Calculated properties

We ran SevenNet-l3i5 (machine-learned potential) on In8As3Sb5 in C222 and found that its unit-cell volume is 849.8 Å³, its number of formula units Z is 2 and its volume per atom is 26.56 Å³. When Cu2ScGeS4 in Cm is calculated with r2SCAN, the unit cell volume (16 atoms) is 289.8 Å³. When ZrSi2N4 in Pm, no. 6 is calculated with PET-OMat-S (machine-learned potential), the unit cell volume (14 atoms) is 173.0 Å³. We ran PET-OMat-S (machine-learned potential) on SnPd3NiAg in R3m, no. 160 and found that its volume of the conventional unit cell (hexagonal axes) is 298.5 Å³ and its number of atoms in the cell is 18. We ran r2SCAN on Cu3Ir in Pm-3m, no. 221 and found that its unit-cell volume (4 atoms) is 48.80 Å³. We ran GFN1-xTB (tight binding) on CGeSi6 in R3m and found that its unit cell volume (hexagonal axes) is 473.3 Å³ and its number of atoms in the cell is 24. When Ga2AlSb3 in Pmm2 is calculated with r2SCAN, the volume of the conventional unit cell (Z = 2) is 348.7 Å³. When In3Sc4N7 in R-3m, no. 166 is calculated with r2SCAN, the unit-cell volume (hexagonal axes, Z = 3) is 500.0 Å³ and the volume per atom is 11.90 Å³. When Rb5ClI4 in Immm, no. 71 is calculated with PBEsol, the unit cell volume is 913.4 Å³ and the number of formula units Z is 2. When RbKMnCl4 in P21/m is calculated with r²SCAN+U+rVV10, the unit cell volume (Z = 2) is 420.1 Å³. When ZrSiO in P4/nmm, no. 129 is calculated with r2SCAN, the unit cell volume is 79.38 Å³ and the number of formula units Z is 2. When Hf2GaN in R3m is calculated with MACE-MPA-0 (machine-learned potential), the volume of the unit cell (hexagonal axes, Z = 3) is 187.1 Å³. We ran r²SCAN+D3(BJ)-ATM on MoSSe in Pnma and found that its cell volume is 235.1 Å³, its number of atoms in the cell is 12 and its volume per atom is 19.60 Å³. When CsSb2Se4 in P-1, no. 2 is calculated with r²SCAN+rVV10, the unit cell volume (Z = 2) is 434.8 Å³. We ran r2SCAN on silver gallium disulfide in P3m1, no. 156 and found that its unit cell volume is 75.53 Å³ and its number of atoms in the cell is 4. When Ag2HgGeSeS3 in Pmn21 is calculated with r2SCAN, the conventional cell volume (Z = 2) is 383.2 Å³.